Calculated properties

With HSE, we obtain for RbPBr6 (C2/m, monoclinic) (-1.5% biaxial strain in the (001) plane) a lowest zone-centre optic mode frequency (negative when imaginary) of 25.90 cm⁻¹.